r2SCAN with HSE06 band edges gives a Sc antisite on the Si site (Sc(Si)) in thortveitite (scandium pyrosilicate) (space group C2/m, monoclinic) a (+/0) charge transition level below the CBM of 6.21 eV, a (0/−) charge transition level above the VBM of 1.27 eV and a (0/−) charge transition level below the CBM of 5.12 eV.